Calculated properties

ScMoB4 (Immm) by r²SCAN → single-crystal elastic constant C11 618 GPa, single-crystal elastic constant C12 68.4 GPa, single-crystal elastic constant C13 133 GPa, single-crystal elastic constant C22 639 GPa, single-crystal elastic constant C23 130 GPa, single-crystal elastic constant C33 411 GPa
Ba₈N₂S (C2/m) by r2SCAN+rVV10 → single-crystal elastic constant C44 4.9 GPa, single-crystal elastic constant C55 5.5 GPa, single-crystal elastic constant C66 5.1 GPa, single-crystal elastic constant C15 -0.2 GPa, single-crystal elastic constant C25 -2.0 GPa, single-crystal elastic constant C35 -0.5 GPa